Computed values

crystal  symmetry  theory  atomic volume [Å3/atom]
VCo3Pd2  C2/m  PET-OMat-S (machine-learned potential)  12.6
LaPbNaBr6  P3  r²SCAN  29.2